Computed values

orthorhombic HgLiNaBr4 in Imma | r2SCAN+rVV10 | cell volume 773.9 Å³ | number of formula units Z 4
orthorhombic Mn2BaO4 in Ama2 | r2SCAN+U+rVV10 | cell volume 362.9 Å³ | number of atoms in the cell 28
KOsO3 in R-3 | r2SCAN+rVV10 | cell volume (hexagonal axes, 30 atoms) 438.3 Å³
hexagonal AsS in P63mc | rev-vdW-DF2 | cell volume (4 atoms) 97.49 Å³
tetragonal SnZnTi2 in P4/mmm | DFT-HSE06 | cell volume (4 atoms) 68.89 Å³
tetragonal PbSnLa2O2 in P4mm | BEEF-vdW | cell volume (6 atoms) 147.3 Å³
rhombohedral AlCuMo3Nb3 in R3 | DFT-r2SCAN | cell volume (hexagonal axes) 381.4 Å³ | number of formula units Z 3 | volume per atom 15.89 Å³
tetragonal Al3AuLa in I4mm | BLYP | cell volume (Z = 2) 223.5 Å³